Calculations on wurtzite BeTe (P63mc) with DFT (PBE) yield a unit-cell volume of 91.02 Å³ and a number of atoms in the cell of 4.
With r2SCAN meta-GGA, we obtain for Ba2Hg2O3I2 (P-1) a unit-cell volume of 500.0 Å³ and a number of atoms in the cell of 18.
With r2SCAN meta-GGA, we obtain for CaPtBi (F-43m) a unit-cell volume (12 atoms) of 308.0 Å³.
With r²SCAN+rVV10, we obtain for TcO3F (Cmc21) a unit-cell volume of 298.4 Å³, a number of formula units Z of 4 and a volume per atom of 14.92 Å³.
Calculations on BeZnSe2 (Pmc21) with DFT (PBEsol) yield a unit-cell volume of 155.8 Å³, a number of atoms in the cell of 8 and a volume per atom of 19.47 Å³.
Calculations on zinc-blende MnSe (F-43m) with r²SCAN+rVV10 yield a unit-cell volume (8 atoms) of 196.1 Å³.
Calculations on ordered Zr$_{0.5}$Ti$_{0.5}$MoC$_2$ (C2/m) with DFT (PBEsol) yield a unit-cell volume of 170.3 Å³, a number of atoms in the cell of 16 and a volume per atom of 10.64 Å³.
Calculations on CdSTe$_3$Zn$_3$ (R3m) with Stillinger-Weber (force field) yield a unit-cell volume (hexagonal axes) of 657.7 Å³ and a number of formula units Z of 3.
With HSE06+D3, we obtain for S$_3$Sb$_2$Sc$_2$Se$_3$ (Pm) a unit-cell volume of 251.1 Å³ and a number of formula units Z of 1.
With r2SCAN meta-GGA, we obtain for Pb2Te5 (C2/m) a unit-cell volume (14 atoms) of 536.8 Å³.
With r2SCAN meta-GGA, we obtain for spodumene (AlLiO$_6$Si$_2$) a unit-cell volume (40 atoms) of 389.6 Å³.
Calculations on Be$_2$Cd$_2$S$_3$Se (Pm) with WC yield a unit-cell volume of 156.5 Å³, a number of formula units Z of 1 and a volume per atom of 19.56 Å³.
Calculations on KNb$_2$O$_5$ (Cmmm) with r2SCAN meta-GGA yield a unit-cell volume of 199.8 Å³ and a number of formula units Z of 2.
Calculations on FrK2AgAu2Sb2 (C2/m) with DFT (PBEsol) yield a unit-cell volume (Z = 2) of 502.0 Å³.
Calculations on ordered Ba$_3$Mg$_{0.5}$Hg$_{0.5}$ (I4/mmm) with r²SCAN+SOC yield a unit-cell volume of 837.6 Å³ and a number of atoms in the cell of 16.
Calculations on LaNaO$_6$Zr$_2$ (P4/mmm) with r2SCAN meta-GGA yield a unit-cell volume of 139.4 Å³ and a number of formula units Z of 1.
With r²SCAN+rVV10, we obtain for Br$_2$Cl$_2$K$_2$Mg (I4/mmm) a unit-cell volume (14 atoms) of 394.5 Å³.
Calculations on CuHgI$_4$ (P-4m2) with r²SCAN+rVV10 yield a unit-cell volume (Z = 1) of 215.4 Å³ and a volume per atom of 35.91 Å³.
Calculations on CsH$_2$KSSe (P2$_1$) with r²SCAN+rVV10 yield a unit-cell volume of 329.2 Å³, a number of atoms in the cell of 12 and a volume per atom of 27.43 Å³.
With PET-OMat-S (machine-learned potential), we obtain for Al$_2$B$_2$N$_3$Sb (Cm) a unit-cell volume of 224.1 Å³, a number of atoms in the cell of 16 and a volume per atom of 14.01 Å³.
With r²SCAN+D3(BJ), we obtain for SeTeZr (P6$_3$mc) a unit-cell volume (6 atoms) of 173.1 Å³.
With DFT (PBEsol), we obtain for Si$_2$U (Cmmm) a unit-cell volume of 190.8 Å³ and a number of atoms in the cell of 12.
With HSE06 hybrid DFT, we obtain for Co$_2$MoTaTi$_2$ (Fmm2) a unit-cell volume of 342.9 Å³ and a number of atoms in the cell of 24.
With MACE-MPA-0 (machine-learned potential), we obtain for PbSbO2Br (Cmcm) a unit-cell volume (20 atoms) of 418.8 Å³.